- monoclinic Bi₅Au₂Sr₅ (space group C2/m): r²SCAN+rVV10 calculated band-gap energy 0.00 eV
- GdCo2SiC (space group Cmcm): r²SCAN modulus of the cobalt nuclear quadrupole coupling e²Qq/h 43.6 MHz, Co NQR frequency ν_NQR (highest line) 9.29 MHz, Si-site Vzz 2.25 ×10²¹ V/m², EFG asymmetry parameter η at the Si site 0.19, C-site Vzz -2.90 ×10²¹ V/m², EFG asymmetry parameter η at the C site 0.48
- SrNi2As2 (space group I4/mmm), (101) surface, sites: 1: RPA, on RPBE's structures S adsorption energy (RPA) -1.05 eV
- ZrSi₂(010) (Cmcm) grown on YPd₃(100) (Pm3̄m): r²SCAN+rVV10 ideal work of separation 4.50 J m⁻², shortest interfacial contact distance 2.36 Å, work function difference (ZrSi₂ minus YPd₃) 0.61 eV
- Cs2RbHg12As9 (space group Cmmm): GAM (remark: doubtful: it includes the strain energy of another functional's geometry) enthalpy of formation 0.31 eV atom⁻¹
- orthorhombic Co₂SiO₄ (space group Pnma), at 600 K: r²SCAN+U cubic anharmonicity of the forces at classical thermal amplitudes as a percentage of the harmonic term 20, percentage contribution of four-phonon processes to the scattering of heat-carrying phonons 13, percentage of κ_lat carried by phonon coherences 21
- cubic Y₂CaO₄ (space group Fd3̄m): HSE06+BSE index of refraction at 589 nm (excitons included) 1.978
- monoclinic Pd₂NiO₃ (space group Pm): r²SCAN+U enthalpy of formation -0.76 eV atom⁻¹
- tetragonal RhLaC₂ (100) surface (space group P4₁), terminated by La₂C over Rh₂C₃: r²SCAN surface relaxation Δz of the outer C atoms (relative to the slab center, outward positive) -0.03 Å
- CsSrNpCl6 (space group P-31c): r²SCAN+rVV10 E_coh per atom 4.27 eV atom⁻¹, volumetric mass density 3.31 g/cm3
- monoclinic Mo₂AsS₂ (110) surface (space group P2₁/m), 11.2 Å film: vdW-DF2 density of electronic states g(E) within roughly 0.2 eV on either side of the Fermi level 0.547 states/eV per atom
- Zr2NbRu (space group P4/mmm): r²SCAN real part of the dielectric function at 633 nm -1.1, ε2 at 633 nm 19
- Cd2Hg2S3Te (space group Pmmm): SevenNet-l3i5 (machine-learned potential) V/N 23.4 Å3/atom
- trigonal SrCa₂O₃ (space group P3̄m1): HSE12 calculated smallest direct gap 5.794 eV
- Tl(0001) contact to monolayer TiS₃: r²SCAN+rVV10 with HSE06 band edges (remark: this method failed a lab check: a barrier's change between two contacts, against spectra) electron Schottky barrier 0.173 eV, hole Schottky barrier 0.942 eV
- CsCl-type HgCa (space group Pm3̄m): PBEsol+SOC phonon energy at 50% accumulation of the 77 K electrical resistivity 5.7 meV